Crystal & Space group & Case & Functional & Seebeck coefficient at 300 K (doping 1e+18 per cm³) [μV/K] & Seebeck coefficient at 300 K (doping 1e+19 per cm³) [μV/K] & Seebeck coefficient at 300 K (doping 1e+20 per cm³) [μV/K] & Seebeck coefficient at 300 K (doping 1e+21 per cm³) [μV/K] \\
\hline
cotunnite-type BaH$_2$ & - & holes & r2SCAN with spin–orbit coupling & 614 & 416 & 221 & 62 \\
IrSbTe & P213 & holes & HSE06 with spin–orbit coupling & 542 & 348 & 179 & 67 \\